Compound  Symmetry  Functional  Result
FrCuPaSe3  Cmcm  r2SCAN+rVV10  electric field gradient Vzz at Fr 15.3 ×10²¹ V/m²; Fr-site field-gradient asymmetry parameter 0.80; electric field gradient Vzz at Cu -0.33 ×10²¹ V/m²; Cu-site field-gradient asymmetry parameter 0.93; magnitude of the Cu quadrupole coupling constant 1.74 MHz; highest nuclear quadrupole resonance frequency of copper 0.987 MHz
KTi2F7  P2/m  r2SCAN+U  electric field gradient Vzz at K -2.05 ×10²¹ V/m²; K-site field-gradient asymmetry parameter 0.60; magnitude of the K quadrupole coupling constant 2.98 MHz; highest nuclear quadrupole resonance frequency of potassium 1.58 MHz; electric field gradient Vzz at Ti 7.27 ×10²¹ V/m²; Ti-site field-gradient asymmetry parameter 0.08